r2SCAN+rVV10 predicts that Na2BaPb in Fm-3m has a unit-cell volume (16 atoms) of 495.7 Å³.
r2SCAN gives AgTcO(PO4) in Pna2_1 a cell volume V of 401.9 Å³, a number of atoms in the cell of 32 and a volume per atom of 12.56 Å³.